tetragonal Bi2ClErO4 (P4/mmm, tetragonal) | r2SCAN meta-GGA | average self-force constant of Er 190 N/m | average self-force constant of Bi 228 N/m | average self-force constant of O 165 N/m | average self-force constant of Cl 32 N/m
tetragonal IrNa4O4 (I4/m, tetragonal) | HSE06 hybrid DFT | calculated min. direct gap 2.42 eV
rhombohedral AlLaO3 (R-3c, rhombohedral), migration of the P interstitial, rhombohedral, singly negative | HSE06 hybrid DFT (remark: r2SCAN's barrier changed by -0.32 eV from the smaller supercell to the larger, so it may not be converged in the cell's size) | migration barrier for 3D diffusion 1.09 eV
tetragonal Co2NbNi (P4/mmm, tetragonal) | DFT (PBEsol) | DOS near E_F (about ±0.2 eV) 0.669 states/eV per atom | average Fermi velocity 2.431 10⁵ m/s | maximum local spin moment 0.389 Bohr magnetons | magnetocrystalline anisotropy K per atom (K > 0 for an easy axis) -0.004 meV atom⁻¹ | volumetric magnetocrystalline anisotropy K_mc (positive for easy axis, negative for easy plane) -0.055 MJ/m³ | atomic orbital magnetic moment (most magnetic element) 0.017 Bohr magnetons
hexagonal Al3Cu2Y (P6/mmm, hexagonal) | HSE06 hybrid DFT | calculated E_g 0.00 eV
trigonal N8O6P6Sr3 (P-3, trigonal), p-type carriers | r2SCAN with spin–orbit coupling | maximum power factor divided by relaxation time at 300 K 9.4 ×10¹⁰ W/(m K² s) | maximum power factor divided by relaxation time at 600 K 17 ×10¹⁰ W/(m K² s) | maximum power factor divided by relaxation time at 900 K 23 ×10¹⁰ W/(m K² s)
Y2Rh2In (Immm), (001) surface, ending in Y over Rh2In | r2SCAN meta-GGA | outward displacement of the outermost Y atoms relative to the slab centre -0.26 Å
tetragonal CuP2Si (I-42d, tetragonal) | DFT (PBEsol) | lowest ω_opt(Γ) (< 0 if imaginary) 97.37 cm^-1
tetragonal Ca2FeGa4Ir3 (P-4m2, tetragonal) | r2SCAN meta-GGA | ρλ along the worst axis 30.5 ×10⁻¹⁶ Ω m² | charge-current spin polarization P_j 23 %
triclinic CoDy2O14S2Te2 (P-1, triclinic) | r2SCAN+U | incompressibility 50 GPa
TiSi(111)/Si(001) junction with Nb replacing Ti at the interface, 1.12·10¹⁴ at./cm² | HSE06 hybrid DFT (remark: an idealized interface; the same calculation in r2SCAN failed its lab check) | Schottky barrier height for electrons, φ_Bn 0.49 eV | φ_B,p 0.66 eV
Ti5Si3 (10-10) on a GaSb (110) substrate | r2SCAN+rVV10 | closest atomic contact across the interface 2.60 Å | interfacial dipole shift -0.781 eV
tetragonal BaGeP2 (I-42d, tetragonal) | r2SCAN+rVV10 | shear modulus μ 26.8 GPa | elastic modulus (E) 68.9 GPa | ν 0.29 | crystal density 4.42 g/cm3 | bulk modulus under hydrostatic loading 49.1 GPa | A^U 0.44
monoclinic AsSb5Sc6 (C2/m, monoclinic) | r2SCAN meta-GGA | average Bader charge of Sc 1.60 e | average Bader charge of Sb -1.57 e | average Bader charge of As -1.75 e
monoclinic O6Se2Ti (P21/c, monoclinic), F_O defect, reduced coordinates (0.1, 0.05, 0.75), position 4e | DD-RSH-CAM | transition level ε(0/+1) measured from the VBM 3.76 eV | transition level ε(0/+1) measured down from the CBM 1.67 eV | transition level ε(−1/0) measured from the VBM 4.13 eV | transition level ε(−1/0) measured down from the CBM 1.30 eV
monoclinic N6Si2Sr5 (C2/m, monoclinic) | r2SCAN with spin–orbit coupling | valence-band spin splitting Δ_v 0.00 meV | valence-band spin-splitting coefficient α 0.00 eV Å | conduction band spin-splitting energy 0.00 meV | spin-splitting coefficient α_CB 0.00 eV Å